| Crystal | Space group | Theory | Result |
|---|---|---|---|
| Ce₅NO₄ | I4/m | r²SCAN | heat of formation -2.8 eV/atom |
| Cs₂Li₂O₄Si | P-1 | r²SCAN | C45 -2.5 GPa; C46 -1.0 GPa; C56 -5.2 GPa |
| Cs₂I₆NaNd | Fm-3m | r²SCAN+rVV10 | heat of formation -1.7 eV/atom |
| B₆Cr₂Sm | Immm | r²SCAN | average net Bader charge per Sm atom 1.56 e; average net Bader charge per Cr atom 0.96 e; average net Bader charge per B atom -0.58 e |